- ordered Ta0.5Nb0.5P (Pmm2), -0.75% biaxial strain in the (010) plane: PBEsol+DMFT Sommerfeld parameter γ 0.222 mJ/(mol K²)
- SrMg2Rh (Cmcm), (001) surface, 4.0 Å film: PBEsol+DMFT Sommerfeld parameter γ 4.480 mJ/(mol K²)
- hexagonal niobium diboride (NbB2): PBEsol+DMFT Sommerfeld parameter γ 2.616 mJ/(mol K²) [measured: Sommerfeld coefficient 2.331 mJ/(mol K²)]
- CoPdP (P4/nmm), (100) surface, 3.6 Å film: PBEsol+DMFT Sommerfeld parameter γ 4.263 mJ/(mol K²)
- FeCoSi, thin film exposing the (010) face, about 7 Å thick, with Zr for the outermost Co: PBEsol+DMFT Sommerfeld parameter γ 23.973 mJ/(mol K²)
- TiNbMoSi5 (P4/mmm): PBEsol+DMFT Sommerfeld parameter γ 15.912 mJ/(mol K²)
- CoCu (Pm-3m): PBEsol+DMFT Sommerfeld parameter γ 45.74 mJ/(mol K²)
- TiFeAs (P-62m): PBEsol+DMFT Sommerfeld parameter γ 12.921 mJ/(mol K²)
- Sr2PtCoSi2 (P-4m2): PBEsol+DMFT Sommerfeld parameter γ 9.384 mJ/(mol K²)
- MgPt4PdSb (P4/mmm), +0.75% biaxial strain in the (001) plane: PBEsol+DMFT Sommerfeld parameter γ 5.285 mJ/(mol K²)
- SrPd2GaP (I4mm): PBEsol+DMFT Sommerfeld parameter γ 4.850 mJ/(mol K²)
- NiGeP3 (Cc), (010)-oriented surface, 10.6 Å film: PBEsol+DMFT Sommerfeld parameter γ 3.320 mJ/(mol K²)